DFT results

crystal, symmetry, functional, result
trigonal Te, P3221, PBE+D3(BJ), unit cell volume 96.31 Å³; number of atoms in the cell 3
Na2SiO3, Cmc21, r2SCAN0, unit cell volume 300.7 Å³; number of atoms in the cell 24
Zn5CdSTe4Se, Cm, PET-OMAD-S (machine-learned potential), unit cell volume 632.8 Å³; number of atoms in the cell 24
PdLi3HF2, P3m1, r²SCAN, unit cell volume 66.64 Å³; number of formula units Z 1
Li2MnC2O8, C2/c, r2SCAN+U, unit cell volume 537.2 Å³; number of formula units Z 4; volume per atom 10.33 Å³
ZnPd2IrSc4, R-3m, r²SCAN, unit cell volume (hexagonal axes) 424.8 Å³; number of atoms in the cell 24; volume per atom 17.70 Å³
SnHf3O8, P-43m, r²SCAN, unit cell volume (12 atoms) 132.6 Å³
NbTaPdSe6, Cm, rVV10, unit cell volume 414.3 Å³; number of formula units Z 2; volume per atom 23.02 Å³